First-principles data

Q: What does GW (G0W0@PBE) give for zinc-blende GaAs in F-43m (-4.5% biaxial strain in the (001) plane)?
A: The calculated minimum vertical band gap is 1.534 eV.
Experimentally, unstrained GaAs (F-43m) has a band gap of 1.43 eV (bulk).

Q: What does r2SCAN give for AuLaO2 in R-3m, no. 166?
A: The mean atomic volume is 19.4 Å^3/atom.

Task: estimate the crystal optics for second-harmonic generation (r2SCAN's bands, shifted to HSE06's gap) result for GaO4Sb in Pnc2, no. 30 (wavelength: 1064).
Answer: optical anisotropy Δn (1064 nm) 0.025 and min. phase-matched λ2ω 701 nm

Task: estimate the r2SCAN result for Br6Pb in I4/mmm, no. 139.
Answer: mean atomic volume 36.3 Å^3/atom

Task: estimate the r2SCAN result for Ba3N2O6W2 in R-3m, no. 166.
Answer: mean atomic volume 17.2 Å^3/atom

Task: estimate the PBEsol result for HfMoN2 in P-6m2.
Answer: lowest zone-center optical phonon frequency (negative if imaginary) 96.78 cm^-1

Task: estimate the r2SCAN result for Au2Cl6LuNa in P-1, no. 2.
Answer: net magnetization 0.00 μ_B/atom

Task: estimate the PBEsol result for 9R Li in R-3m, no. 166.
Answer: ρλ product along [001] 9.341 10⁻¹⁶ Ω m² and energy relative to bcc -2.95 meV atom⁻¹

Task: estimate the the Bethe-Salpeter equation (on r2SCAN's bands) result for As8O13 in R3m, no. 160 (gap: G0W0).
Answer: Bethe-Salpeter binding energy Eb of the first singlet exciton 1.812 eV, energy of the first non-dark singlet exciton relative to the lowest singlet 0.000 meV and exciton singlet–triplet splitting 427.1 meV

Q: What does r2SCAN give for AsLi2Ni in P4/nmm, no. 129?
A: The mean atomic volume is 12.5 Å^3/atom.

Q: What does r2SCAN give for Ti3Cd2 in I4/mmm?
A: The calculated density is 6.62 g/cm^3, the energy relative to competing phases is 38 meV atom⁻¹, the cohesive energy is 3.28 eV atom⁻¹ and the total DOS at the Fermi energy is 0.75 per eV per atom.

Task: estimate the r2SCAN+rVV10 result for Ga2Hg3I2Te5 in Amm2, no. 38.
Answer: calculated energy gap 0.61 eV

Q: What does r2SCAN+rVV10 give for Si2P4O3F2 in P21?
A: The heat of formation is -1.99 eV atom⁻¹.

Task: estimate the r2SCAN+U result for Cs3MnO5Si in Pmc2_1, no. 26.
Answer: mean atomic volume 21.6 Å^3/atom

Task: estimate the r2SCAN result for rock-salt BaO.
Answer: electron effective mass 0.51 m_0
In the lab, BaO (phase not stated) shows an electron mass of 0.86 m_e (500 to 700 K, polaron, Hall mobility).

Task: estimate the r2SCAN+rVV10 result for GeLaSc in I4/mmm, no. 139.
Answer: maximum magnetic moment on an individual atom 0.26 Bohr magnetons, μ0M 0.15 T and Fermi-level spin polarization magnitude 60 %